First-principles data

Al3 Ca2 Cu1 (P6₃/mmc) by r2SCAN meta-GGA => density of states at the Fermi energy 0.31 per eV per atom
Ba2Ag3Zn4In (P-4m2) by r2SCAN meta-GGA => density of states at the Fermi energy 0.56 per eV per atom
RbLuCuS3 (Cmcm) by r2SCAN meta-GGA => density of states at the Fermi energy 0.55 per eV per atom
Er4 Ga12 Pd1 (Im3̄m) by r2SCAN meta-GGA => density of states at the Fermi energy 0.17 per eV per atom
Fe1 Mg3 Sc4 (P4/mmm) by r2SCAN meta-GGA => density of states at the Fermi energy 0.76 per eV per atom
ScAu8Zn4 (I4/mmm) by r2SCAN meta-GGA => density of states at the Fermi energy 0.33 per eV per atom
Al8 Rh2 Sr1 (Pbam) by r2SCAN meta-GGA => density of states at the Fermi energy 0.14 per eV per atom
C3 Ge3 Ti2 V4 (C2/c) by r2SCAN meta-GGA => density of states at the Fermi energy 0.56 per eV per atom